Computed values

BaAl2AgSi in I4mm | DFT (PBEsol) | lowest optical phonon at the zone centre (negative if imaginary) 103.2 cm⁻¹ | resistivity from phonons at 300 K (in the basal plane) 17.53 μΩ cm | resistivity from phonons at 300 K (along c) 121.4 μΩ cm | electron-phonon coupling constant λ 0.270 | electrons' mean free path at 300 K 11.49 nm
LiMgAg3 in P21/m, (10-3) surface | r2SCAN meta-GGA | work function 3.93 eV
triclinic Y$_{4}$Cu$_{7}$O$_{16}$ (yttrium copper oxide) in P$\bar{1}$ | r2SCAN meta-GGA | electron mass (at 17° from a) 5.8 m_e | electron mass (at 11° from [111]) 9.1 m_e | electron mass (at 12° from [01−1]) 30 m_e
hexagonal Ba$_{3}$RhN$_{3}$ (barium rhodium nitride) in P6$_{3}$/m | r2SCAN meta-GGA | mean Bader basin volume (Ba) 29.1 Å³ | mean Bader basin volume (Rh) 20.1 Å³ | mean Bader basin volume (N) 17.0 Å³
monoclinic Pd-Au-Ag-Sn compound Pd$_{3}$Au$_{2}$AgSn$_{6}$ in C2/m, Cd replacing Sn (next to 2 Ag, 1 Au and 3 Pd), 1 out of 18 | r2SCAN meta-GGA | lattice constant a 13.40 Å | lattice constant b 4.181 Å | lattice constant c 9.167 Å | mean distance from the doped site to its 6 nearest neighbours 2.823 Å | change in volume per atom -0.321 %
orthorhombic Zr$_{3}$ZnN (zirconium zinc nitride) in Cmcm | r2SCAN meta-GGA | resistivity times mean free path along worst axis 51.0 ×10⁻¹⁶ Ω m²
orthorhombic CdBe$_{2}$S$_{3}$ (cadmium beryllium sulfide) in Fdd2, (100) slab | r2SCAN+rVV10 | surface semilocal electron affinity 2.95 eV | surface semilocal ionisation energy 6.35 eV
SrZrO3 in Pnma | DD-RSH-CAM with spin-orbit coupling | calculated band gap 6.59 eV
bromellite (BeO) | RPBE | lattice constant a 2.734 Å | lattice constant c 4.439 Å; vs measured: a = 2.7, c = 4.38 Å (wurtzite)
tetragonal KMoO(PO$_{4}$)Cl in P4/nmm | r2SCAN+U (remark: has imaginary modes; without LO-TO splitting) | top optical phonon 1147 cm-1
trigonal TaNbCAs in P$\bar{3}$m1 | r2SCAN meta-GGA | mean Bader charge (Ta) 1.61 e | mean Bader charge (Nb) 1.49 e | mean Bader charge (C) -1.94 e | mean Bader charge (As) -1.17 e
tetragonal Sr$_{4}$MnSnO$_{8}$ (strontium manganese tin oxide) in P4/mmm | r2SCAN+U | net moment 0.00 μB/atom
Ba5Re3O15Br in P63cm | r2SCAN meta-GGA | energy above hull 0.0 meV/atom | cohesive energy 5.77 eV/atom | density 6.32 g/cm³ | formation energy with spin-orbit coupling -2.561 eV/atom
SiS2 in P63/mmc | HSE12s (remark: doubtful: it includes the strain energy of another functional's geometry) | energy relative to the P6322 structure 362.1 meV/atom
HgSc2SiO6 in P-1 | r2SCAN+rVV10 | density 5.76 g/cm³ | cohesive energy 6.08 eV/atom
LaRh2B2N in I4/mmm | r2SCAN meta-GGA | unscreened plasma energy of free electrons 4.33 eV | least unscreened plasma energy over polarisations 4.24 eV | sunlight absorbed by an opaque piece 53 % | daylight through a 10 nm film 23 % | width of hyperbolic range 0.00 eV